DFT results

La4YSe5 (lanthanum yttrium selenide) [I4/m]
functional: r2SCAN meta-GGA
unit cell volume: 550.9 Å³
number of atoms in the cell: 20